r2SCAN+rVV10 gives Sc3SbTe2 in No. 71 a conventional cell volume (Z = 2) of 302.3 Å³.

PET-MAD-S 1.6 (machine-learned potential) gives B33 titanium nickelide in No. 63 a conventional cell volume of 109.1 Å³ and a number of atoms in the cell of 8.

r²SCAN gives Mg6Pd2Cu in No. 164 a conventional cell volume (9 atoms) of 156.6 Å³.

r2SCAN+U predicts that Ba3PdV4(PO4)8 in No. 1 has a conventional cell volume (48 atoms) of 659.0 Å³.

r²SCAN predicts that D024 ZrPd3 has a conventional cell volume (16 atoms) of 255.8 Å³ and a volume per atom of 15.99 Å³.

HSE predicts that ordered Mg0.25Cd0.75S0.5Se0.5 in No. 160 has a conventional cell volume (hexagonal axes) of 636.3 Å³ and a number of atoms in the cell of 24.

r²SCAN predicts that Y2ZrN3 in No. 139 has a conventional cell volume of 163.8 Å³ and a number of formula units Z of 2.

r²SCAN predicts that Sr3Zn3Si2Ge in No. 155 has a conventional cell volume (hexagonal axes) of 653.0 Å³ and a number of formula units Z of 3.

LDA gives CdZnSi2P4 in No. 82 a conventional cell volume of 310.4 Å³ and a number of formula units Z of 2.

r²SCAN gives tungstic oxide in No. 113 a conventional cell volume (Z = 16) of 899.2 Å³.

r²SCAN predicts that anti-rutile dititanium nitride has a conventional cell volume (Z = 2) of 73.62 Å³ and a volume per atom of 12.27 Å³.

BEEF-vdW predicts that Nb2IrGe2 in No. 127 has a conventional cell volume (Z = 2) of 164.3 Å³.